Within r2SCAN+rVV10, Ba2BiFeSe5 in Pnma is found to have a magnetic moment per formula unit of 0.00 μB.
Within hybrid DFT (HSE06), Li2TiO3 in Imm2 is found to have a magnetic moment of 0.00 μB per formula unit.